Computed values

Compound	Symmetry	Case	measured	Functional	Result
monoclinic NbTi3Zr	C2/m	-	-	r2SCAN meta-GGA	max. atomic-sphere spin moment ms 0.66 μ_B
orthorhombic As4Cd2Ge	Pnma	-	-	r2SCAN+rVV10	magnetization M 0.0 μB/atom
alpha-NbO2	I41/a	-	electron mass = 13 m_e	r2SCAN meta-GGA	electron effective mass m* 3.00 m_e
VW5Mo6	Immm	-	-	r2SCAN meta-GGA	DOS at the Fermi level 0.44 per eV per atom
cubic ORa3Sb	Pm-3m	-	-	Eliashberg theory (on r2SCAN's linear response, with PBEsol's spin-orbit correction)	γ (r2SCAN, with SOC correction if any) 8.93 mJ/(mol K²); superconducting transition temperature from anisotropic Eliashberg theory in r2SCAN, including any correction for spin-orbit coupling 0.3 K; electron-phonon coupling parameter λel-ph 0.45; superconducting transition temperature from isotropic Eliashberg theory 0.3 K; r2SCAN London penetration depth λL in the clean limit, including any SOC correction 67 nm; r2SCAN superconducting coherence length in the clean limit, including any spin-orbit correction 2016 nm
monoclinic Cu3Fr3S8Ta2	C2	-	-	r2SCAN+rVV10	n(Cu 3d) per atom summed over filled states 9.7; barycentre of the filled part of the Cu 3d band referenced to the valence band edge Ev -1.86 eV; n(Ta 5d) per atom summed over filled states 3.8; n(S 3p) per atom summed over filled states 4.8; barycentre of the filled part of the S 3p band referenced to the valence band edge Ev -2.77 eV
orthorhombic Fe5Hf6Rh	Immm	-	-	r2SCAN meta-GGA	electronic density of states N(EF) with SO coupling 0.41 per eV per atom; cohesive energy with SOC 5.65 eV per atom
CrPt3	I4/mmm	spins up-down-up-down	CrPt3 (Pm-3m): ordered moment = 2.22 μB (for Cr, 300 K, ordered alloy)	AM05	electronic density of states near the Fermi level (within about 0.4 eV) 1.052 states/eV per atom; largest atomic spin magnetic moment 2.415 μ_B; total energy with respect to the solution started from parallel spins -92.42 meV per Cr atom